At the PET-OMAD-S (machine-learned potential) level, cubic Sc4Ag3Rh [Im-3m] shows a volume of the conventional unit cell (Z = 2) of 294.1 Å³. According to r2SCAN, orthorhombic La2BiInO7 [Imma] has a unit cell volume (44 atoms) of 651.2 Å³ and a volume per atom of 14.80 Å³. According to TM, tetragonal MgMoRh2 [P4/mmm] has a unit-cell volume (4 atoms) of 58.53 Å³. At the r2SCAN level, tetragonal NiMo5Ir2 [P-4m2] shows a conventional cell volume of 118.6 Å³ and a number of atoms in the cell of 8.